First-principles data

MgInTiS4 in Imma; r²SCAN shifted to the HSE06 gap; refractive index extrapolated to infinite wavelength: 2.53; ε_∞: 6.40; refractive index at 589 nm: 2.90; long-wavelength birefringence: 0.106; birefringence at 589 nm: 0.441; threshold energy for direct absorption of 1 per micrometer: 1.82 eV
chromium antimony triselenide in P2₁/m, No. 11, at 600 K; r²SCAN+rVV10; 100 × F_cubic/F_harmonic at classical thermal displacements: 26; four-phonon percentage of the total scattering rate of heat-carrying phonons: 8; 100 × κ_C/(κ_P + κ_C): 5
Ca₂Pb₃O₈ in C2/m, No. 12; DFT (r2SCAN); shear modulus of elasticity: 38 GPa; Young's modulus of elasticity: 101 GPa
PbMg₂H₆ in P4/mmm, No. 123; hybrid DFT (HSE06) (remark: without LO-TO splitting); ω_max(Γ): 1756 cm^-1
Sc₂Rh₄GaSn in R3̄m, No. 166; DFT (r2SCAN); magnetic moment: 0.06 μ_B/atom
dimagnesium tricarbide in C2/m, No. 12; DFT (r2SCAN); formation energy: 0.11 eV per atom [measured: Mg2C3 (Pnnm): formation enthalpy = 80 kJ/mol (298 K)]
La₆SbAs₂Se₃ in C2/m, No. 12; r²SCAN+rVV10; imaginary part of the interband dielectric function at 3 eV: 5.7; imaginary part of the interband dielectric function at 5 eV: 7.4
LiFe2F6 in P42nm, temperature: 300, grain: 50; Boltzmann equation in r²SCAN+U; average phonon linewidth-to-frequency ratio at room temperature from the Boltzmann transport equation with r2SCAN+U: 3.70 %; relative contribution of phonon coherences to the lattice thermal conductivity at room temperature (BTE, r2SCAN+U): 16.42 %
KBeAmF6 in P21/m; DFT (r2SCAN); magnetic moment: 0.00 μ_B/atom
Ba3PdAu in Amm2; DFT (r2SCAN); ρλ product along the least favorable axis: 67.8 ×10⁻¹⁶ Ω m²
HfTiPd4Al2 in P-6m2; DFT (r2SCAN); mean atoms-in-molecules (AIM) basin volume for Hf: 13.9 Å^3; mean atoms-in-molecules (AIM) basin volume for Ti: 10.8 Å^3; mean atoms-in-molecules (AIM) basin volume for Pd: 22.5 Å^3; mean atoms-in-molecules (AIM) basin volume for Al: 7.8 Å^3
LiBaB₉O₁₅ in R3c, No. 161; DFT (r2SCAN); per-atom electron population of the occupied Ba(5p) states: 6.0; occupied Ba 5p band centre relative to the VBM: -9.91 eV; per-atom electron population of the occupied B(2p) states: 1.1; occupied B 2p band centre relative to the VBM: -4.79 eV; per-atom electron population of the occupied O(2p) states: 4.9; occupied O 2p band centre relative to the VBM: -2.92 eV